[PET-OMat-S (machine-learned potential)] RuZrNbN2 (R3m): unit cell volume (hexagonal axes) = 189.3 Å³, number of atoms in the cell = 15
[DFT-LDA] TaNbC2 (Fd-3m): unit cell volume (64 atoms) = 694.4 Å³
[r2SCAN meta-GGA] NbSi (#63): unit cell volume (Z = 4) = 122.7 Å³, volume per atom = 15.34 Å³
[PBE+D3(BJ)] 4Hb-tantalum disulfide (#194): unit cell volume (Z = 4) = 220.6 Å³
[DFT (PBEsol)] fluorite-type radium fluoride: unit cell volume = 253.7 Å³, number of atoms in the cell = 12
[r2SCAN+SOC] HfNi4Cu (#216): unit cell volume = 292.1 Å³, number of formula units Z = 4, volume per atom = 12.17 Å³
[DFT (PBEsol)] Heusler TiRu2Al: unit cell volume (16 atoms) = 218.8 Å³
[PET-OMAD-S (machine-learned potential)] MgZn4O5 (#139): unit cell volume = 193.0 Å³, number of formula units Z = 2
[MS2] Tl2TeI6 (#14): unit cell volume (Z = 2) = 747.5 Å³, volume per atom = 41.53 Å³
[r2SCAN meta-GGA] zirconium carbosulfide MAX phase: unit cell volume (8 atoms) = 124.1 Å³, volume per atom = 15.51 Å³
[r2SCAN meta-GGA] NiTi2S4 (#10): unit cell volume (28 atoms) = 456.7 Å³, volume per atom = 16.31 Å³
[PET-OMat-S+D3(BJ) (machine-learned potential)] ScInO3 (#194): unit cell volume (10 atoms) = 131.0 Å³
[r2SCAN+SOC] YWF6 (#225): unit cell volume (Z = 4) = 599.9 Å³
[rMS-RPBEl] CuAuIn4 (P4/mmm): unit cell volume (Z = 1) = 133.7 Å³
[r2SCAN+rVV10] MnSbF5 (P-1): unit cell volume = 189.0 Å³, number of formula units Z = 2
[r2SCAN meta-GGA] TlSiP (#160): unit cell volume (hexagonal axes, 18 atoms) = 443.3 Å³